Simulation summary

r2SCAN meta-GGA predicts that InHf3N2 (P6_3/mmc, No. 194) has a density of 12.53 g/cm³, an energy above competing phases of 27 meV/atom, a cohesive energy of 6.55 eV/atom and a states at Fermi level of 0.39 per eV per atom. DFT (PBEsol) predicts that half-Heusler TiPtGe (F-43m, No. 216) has a shear modulus (Hill average) of 64.66 GPa, a Young's modulus (Hill average) of 172.0 GPa, an elastic constant C11 of 224.9 GPa, an elastic constant C12 of 140.0 GPa, an elastic constant C44 of 85.72 GPa and a Poisson's ratio (Hill average) of 0.330. OFR2 gives Ir3Cd7 (Im-3m, No. 229) (ε_biax = -1% in the (111) plane) a density of states within about 0.4 eV of the Fermi level of 0.493 states/eV per atom. r2SCAN+rVV10 predicts that the cubic Pt(111)/cubic ZrIr3(111) interface has a work of separation of 5.19 J/m², a shortest distance across of 2.72 Å and a contact potential of 1.06 eV. r2SCAN meta-GGA predicts that MgMnRhPt (F-43m) has a site moments (Mn) of 3.98 μB, a site moments (Rh) of 0.44 μB and a site moments (Pt) of 0.26 μB. r2SCAN meta-GGA predicts that BaSr3In4As2P2 (I4mm, No. 107) ((1,1) superlattice) has a formation energy of -0.88 eV/atom. r2SCANh predicts that Li2Ba6Ti16O39 (C2/m, No. 12) has a net magnetic moment of 0.00 μB/atom. r2SCAN meta-GGA predicts that B2 lithium auride has a volume of 14.8 Å³/atom. r2SCAN meta-GGA gives La3Ag2In2 (C2/m) a colour CIELAB (L*) of 78, a colour CIELAB (a*) of 1, a colour CIELAB (b*) of 6 and a colour CIELAB (C*) of 6. r2SCAN+rVV10 gives CaAg2(CO3)2 (P-3, No. 147) a nearest neighbours (C–O) of 1.29 Å, a nearest neighbours (Ag–O) of 2.30 Å and a nearest neighbours (Ca–O) of 2.32 Å. r2SCAN+D3(BJ) predicts that C2H6Hg (P2_1/c, No. 14) (external pressure of 1 GPa) (remark: doubtful) has a hole mass (harmonic mean over directions) of 2.050 m_e. r2SCAN+rVV10 gives Cs4PtAs2 (R-3m, No. 166) a hole mass (in the ab plane) of 5.4 m_e and a hole mass (along c) of 3.2 m_e.